Crystal & Space group & Method & Remark & Result \\
\hline
B2H6 & Cmce & r2SCAN+D4 & - & unit cell volume 306.6 Å³; number of formula units Z 4 \\
KNaMg2Cl6 & C2/c & r2SCAN+rVV10 & - & unit cell volume 1112 Å³; number of formula units Z 4; volume per atom 27.81 Å³ \\
Pt2Ag3 & No. 71 & LDA & - & unit cell volume 154.9 Å³; number of formula units Z 2; volume per atom 15.49 Å³ \\
ordered Sn0.125Ge0.875 & No. 38 & r²SCAN & - & unit cell volume 412.1 Å³; number of atoms in the cell 16 \\
Al3B3N4P2 & P3m1 & PBE+D3(BJ) & doubtful: the cell may not be fully relaxed & unit cell volume (Z = 1) 192.5 Å³; volume per atom 16.04 Å³ \\
Al (aluminium) & - & MEAM (force field) & - & unit cell volume 66.17 Å³; number of atoms in the cell 4; volume per atom 16.54 Å³ \\
GaAl3Te6 & No. 1 & r2SCAN+rVV10 & - & unit cell volume 317.5 Å³; number of formula units Z 1 \\
BiSc2F3 & No. 107 & r2SCAN+rVV10 & - & unit cell volume 3083 Å³; number of atoms in the cell 156 \\
LuRu2Si2 & No. 139 & PBEsol & - & unit cell volume 159.1 Å³; number of formula units Z 2 \\
Li3Pd3InGaGe4 & Pbam & r²SCAN & - & unit cell volume 779.5 Å³; number of atoms in the cell 48 \\
NbAu2Co & P4/mmm & PET-OMat-S (machine-learned potential) & doubtful: it relaxed to a cell whose proportions differ from the given one's by over 8% & unit cell volume 64.86 Å³; number of atoms in the cell 4 \\
La5Ag2Sn & No. 140 & r²SCAN & - & unit cell volume (Z = 4) 1004 Å³; volume per atom 31.36 Å³ \\
Nb2MoAl & No. 131 & PET-MAD-S 1.6 (machine-learned potential) & - & unit cell volume 268.2 Å³; number of formula units Z 4 \\
TlCaScCl6 & P-31c & r2SCAN+rVV10 & - & unit cell volume (Z = 2) 533.3 Å³ \\
Rh2Si2Se & P21 & r2SCAN+rVV10 & - & unit cell volume 1415 Å³; number of atoms in the cell 80 \\
β-NaFeO2-type zinc germanium dinitride & - & BEEF-vdW & - & unit cell volume (16 atoms) 189.8 Å³ \\